Calculations on C on O's site in CaB4O7 in Pmn21 (site 4b at 0.23 0.86 0.66) with r2SCAN with HSE06 band edges (remark: further charges may be stable) yield an emission FWHM at 300 K for hole capture in charge state -2 of 0.91 eV.

With r2SCAN+U, we obtain for orthorhombic LiMnPu2O8 in Cmmm, #65 an energy above the convex hull of 200 meV/atom and a mass density of 7.81 g cm⁻³.